Computed values

r2SCAN meta-GGA run on cubic Ba₄CuSb₃O₁₂ in Im-3m finished: Ba-projected ⟨ω_ph⟩ = 106 cm^-1, Cu-projected ⟨ω_ph⟩ = 114 cm^-1, Sb-projected ⟨ω_ph⟩ = 227 cm^-1, O-projected ⟨ω_ph⟩ = 360 cm^-1